Calculated properties

OsAl2 in I4/mmm, electrons | HSE06 + SOC | largest ratio of power factor to scattering time at 300 K 29 ×10¹⁰ W/(m K² s) | largest ratio of power factor to scattering time at 600 K 76 ×10¹⁰ W/(m K² s) | largest ratio of power factor to scattering time at 900 K 120 ×10¹⁰ W/(m K² s)